{"formula": "NiCoFeP", "sg": "I4̄", "xc": "DFT-r2SCAN", "unit cell volume (Z = 8) [Å³]": 349.1}
{"formula": "Zn₂CdO₃", "sg": "Cmc2₁", "xc": "SevenNet-0 (machine-learned potential)", "unit cell volume (Z = 4) [Å³]": 330.8}
{"formula": "NiBa₂Ge₂", "sg": "P1̄", "xc": "DFT-r2SCAN", "unit cell volume (Z = 4) [Å³]": 563.8}
{"formula": "In2AsP", "sg": "Cm", "xc": "GFN1-xTB (tight binding)", "unit cell volume [Å³]": 435.9, "number of formula units Z": 4}
{"formula": "Nb5Si3", "sg": "I4/mcm", "xc": "DFT-PBE", "unit cell volume (32 atoms) [Å³]": 519.7}
{"formula": "LiBSiO₄", "sg": "I4̄", "xc": "SevenNet-0 (machine-learned potential)", "unit cell volume [Å³]": 136.4, "number of atoms in the cell": 14}
{"formula": "Al₂Nb₂Ti₃", "sg": "R3̄m", "xc": "DFT-PBEsol", "unit cell volume (hexagonal axes, Z = 3) [Å³]": 347.0}
{"formula": "MgInBi2", "sg": "P4/mmm", "xc": "r2SCAN+rVV10", "unit cell volume (Z = 1) [Å³]": 111.4, "volume per atom [Å³]": 27.84}